Simulation summary

strontium magnesium germanide SrMg4Ge3 in P4/mmm | DFT (r2SCAN) | volume of the conventional unit cell (8 atoms): 180.0 Å³
CoMnN4Si2 in Pc | DFT (r2SCAN) | cell volume (16 atoms): 166.6 Å³
Na6S9Sb2Sr in R-3 | DFT (r2SCAN) | cell volume (hexagonal axes): 1347 Å³ | number of formula units Z: 3
NaLi3H4 in Pm-3m | PBEsol+D3(BJ) | unit cell volume: 71.50 Å³ | number of formula units Z: 1